Simulation summary

We ran r2SCAN meta-GGA on amorphous Si–Sc–O–N (29.3 at.% Si, 9.8 at.% Sc, 36.6 at.% O and 24.4 at.% N) (remark: a learned potential made the glass) and found that its formation energy is -2.277 eV/atom.